First-principles data

| Formula | Space group | System | Functional | Remark | Result |
|---|---|---|---|---|---|
| disilver trioxide | Fdd2, No. 43 | $\mathrm{C_{O}}$ defect, 16b position, fractional coordinates 0.02, 0.33, 0.12, equilibrated with the material's decomposition products | r2SCAN with HSE06 band edges | - | formation energy (charge +2, Fermi level at VBM) 3.87 eV; formation energy (charge +1, Fermi level at VBM) 4.98 eV; formation energy (charge -1, Fermi level at VBM) 7.80 eV; formation energy (charge -2, Fermi level at VBM) 10.00 eV |
| SnCuEr$_3$S$_7$ | P6$_3$, No. 173 | $\mathrm{Va_{Er}}$ defect, under the most favorable growth conditions for the defect | r2SCAN with HSE06 band edges | further charges may be stable | formation energy (charge +1, Fermi level at VBM) 2.42 eV; formation energy (charge -2, Fermi level at VBM) 4.33 eV; formation energy (charge -3, Fermi level at VBM) 5.66 eV |